Simulation summary

[r2SCAN meta-GGA] HfTi2Ni4Sb4 (I-42m): Hf 5d PDOS per atom integrated over occupied states = 3.2, Hf 5d-band center vs. VBM (occupied states) = -2.46 eV, Ti 3d PDOS per atom integrated over occupied states = 2.9, Ti 3d-band center vs. VBM (occupied states) = -1.76 eV, Ni 3d PDOS per atom integrated over occupied states = 8.9, Ni 3d-band center vs. VBM (occupied states) = -2.04 eV
[r2SCAN meta-GGA] Zr₂Ti₃Cu₂ (#160): Zr 4d PDOS per atom integrated over occupied states = 3.3, band center ε_4d − E_F of occupied Zr states = -1.84 eV, Ti 3d PDOS per atom integrated over occupied states = 2.9, band center ε_3d − E_F of occupied Ti states = -1.38 eV, Cu 3d PDOS per atom integrated over occupied states = 9.6, band center ε_3d − E_F of occupied Cu states = -3.44 eV
[r2SCAN+rVV10] Cs₃AuTe₂ (#167): Cs 5p PDOS per atom integrated over occupied states = 6.0, Cs 5p-band center vs. VBM (occupied states) = -8.61 eV, Au 5d PDOS per atom integrated over occupied states = 9.8, Au 5d-band center vs. VBM (occupied states) = -3.08 eV, Te 5s PDOS per atom integrated over occupied states = 1.8, Te 5s-band center vs. VBM (occupied states) = -9.85 eV
[r2SCAN meta-GGA] LaIrGe (#109): La 5d PDOS per atom integrated over occupied states = 2.0, band center ε_5d − E_F of occupied La states = -2.62 eV, La 4f PDOS per atom integrated over occupied states = 0.2, band center ε_4f − E_F of occupied La states = -1.80 eV, Ir 5d PDOS per atom integrated over occupied states = 8.1, band center ε_5d − E_F of occupied Ir states = -2.62 eV
[r2SCAN meta-GGA] Sr2Ir3AuSb4 (P-4m2): Ir 5d PDOS per atom integrated over occupied states = 8.4, band center ε_5d − E_F of occupied Ir states = -2.62 eV, Au 5d PDOS per atom integrated over occupied states = 9.7, band center ε_5d − E_F of occupied Au states = -5.27 eV, Sb 5s PDOS per atom integrated over occupied states = 1.6, band center ε_5s − E_F of occupied Sb states = -10.21 eV
[r2SCAN+U] KMnGa₂(PO₄)₃·2H₂O (#15): Ga 4p PDOS per atom integrated over occupied states = 0.8, Ga 4p-band center vs. VBM (occupied states) = -6.33 eV, H 1s PDOS per atom integrated over occupied states = 0.4, H 1s-band center vs. VBM (occupied states) = -7.91 eV, P 3p PDOS per atom integrated over occupied states = 1.1, P 3p-band center vs. VBM (occupied states) = -6.24 eV
[r2SCAN meta-GGA] Ca4AuAl (P21/m): Au 5d PDOS per atom integrated over occupied states = 9.9, band center ε_5d − E_F of occupied Au states = -4.80 eV, Al 3p PDOS per atom integrated over occupied states = 3.5, band center ε_3p − E_F of occupied Al states = -1.01 eV
[r2SCAN+rVV10] C₁₄H₁₂N₄PbS₂ (#7): N 2p PDOS per atom integrated over occupied states = 3.6, N 2p-band center vs. VBM (occupied states) = -3.72 eV, H 1s PDOS per atom integrated over occupied states = 0.7, H 1s-band center vs. VBM (occupied states) = -5.77 eV, S 3p PDOS per atom integrated over occupied states = 4.3, S 3p-band center vs. VBM (occupied states) = -1.89 eV
[r2SCAN+U] MgVP₂O₇ (#2): V 3d PDOS per atom integrated over occupied states = 3.4, V 3d-band center vs. VBM (occupied states) = -0.84 eV, P 3p PDOS per atom integrated over occupied states = 1.0, P 3p-band center vs. VBM (occupied states) = -8.13 eV, O 2p PDOS per atom integrated over occupied states = 4.9, O 2p-band center vs. VBM (occupied states) = -5.96 eV
[r2SCAN meta-GGA] Ti2TaMn2 (Cmcm): Ti 3d PDOS per atom integrated over occupied states = 2.9, band center ε_3d − E_F of occupied Ti states = -1.63 eV, Ta 5d PDOS per atom integrated over occupied states = 4.1, band center ε_5d − E_F of occupied Ta states = -2.32 eV, Mn 3d PDOS per atom integrated over occupied states = 6.0, band center ε_3d − E_F of occupied Mn states = -1.47 eV
[r2SCAN meta-GGA] Na₃SbF₆ (#14): Sb 5s PDOS per atom integrated over occupied states = 1.8, Sb 5s-band center vs. VBM (occupied states) = -5.61 eV, Sb 5p PDOS per atom integrated over occupied states = 1.0, Sb 5p-band center vs. VBM (occupied states) = -5.27 eV, F 2p PDOS per atom integrated over occupied states = 5.7, F 2p-band center vs. VBM (occupied states) = -3.81 eV
[r2SCAN meta-GGA] SrCaGaGe (#38): Ga 4s PDOS per atom integrated over occupied states = 1.4, band center ε_4s − E_F of occupied Ga states = -5.86 eV, Ga 4p PDOS per atom integrated over occupied states = 2.8, band center ε_4p − E_F of occupied Ga states = -1.70 eV, Ge 4s PDOS per atom integrated over occupied states = 1.5, band center ε_4s − E_F of occupied Ge states = -7.99 eV
[r2SCAN meta-GGA] Ta₃WMo₈ (#71): Ta 5d PDOS per atom integrated over occupied states = 3.9, band center ε_5d − E_F of occupied Ta states = -2.53 eV, W 5d PDOS per atom integrated over occupied states = 4.8, band center ε_5d − E_F of occupied W states = -2.81 eV, Mo 4d PDOS per atom integrated over occupied states = 5.2, band center ε_4d − E_F of occupied Mo states = -2.61 eV
[r2SCAN meta-GGA] Ti₃C₂Sb (#194): Sb 5p PDOS per atom integrated over occupied states = 3.5
[r2SCAN meta-GGA] Nb₃Al₂ (#127): Nb 4d PDOS per atom integrated over occupied states = 4.3, band center ε_4d − E_F of occupied Nb states = -1.74 eV, Al 3p PDOS per atom integrated over occupied states = 2.2, band center ε_3p − E_F of occupied Al states = -2.52 eV
[r2SCAN+rVV10] BaAgTe₂Se₄ (#121): Te 5p PDOS per atom integrated over occupied states = 3.7, band center ε_5p − E_F of occupied Te states = -3.33 eV, Se 4p PDOS per atom integrated over occupied states = 4.7, band center ε_4p − E_F of occupied Se states = -2.65 eV